r²SCAN+U run on monoclinic Li3NiCoMnO6 in C2 finished: distance to the next valence band of its spin = 0.06 eV
r²SCAN+U run on triclinic Cr5O2(PO4)2 in P-1 finished: distance to the next valence band of its spin = 0.00 eV
DFT (r2SCAN) run on orthorhombic Na3IrO4 in Cmmm finished: distance to the next valence band of its spin = 0.10 eV
DFT (r2SCAN) run on hexagonal RbGd3F10 in P63mc finished: distance to the next valence band of its spin = 0.03 eV
r²SCAN+U run on orthorhombic Na2CoGeO4 in Pmn21 finished: distance to the next valence band of its spin = 0.00 eV
r²SCAN+rVV10 run on monoclinic Rb3Ca2US6 in C2/m finished: distance to the next valence band of its spin = 0.64 eV, distance to the valence top of the other spin = 0.69 eV
DFT (r2SCAN) run on orthorhombic LuCoH3 in Cmcm finished: distance to the next valence band of its spin = 0.18 eV
r²SCAN+U run on orthorhombic GaVO3 in Cmcm finished: distance to the next valence band of its spin = 0.05 eV
r²SCAN+U run on trigonal K2Fe(PO4)2 in P-3 finished: distance to the next valence band of its spin = 0.06 eV
r²SCAN+rVV10 run on monoclinic AuRuF6 in C2/m finished: distance to the next valence band of its spin = 0.26 eV
r²SCAN+U+rVV10 run on tetragonal Rb2VBr4Cl2 in I4/mmm finished: distance to the next valence band of its spin = 0.17 eV
DFT (r2SCAN) run on monoclinic KCuRuF6 in C2 finished: distance to the next valence band of its spin = 0.06 eV, distance to the valence top of the other spin = 0.53 eV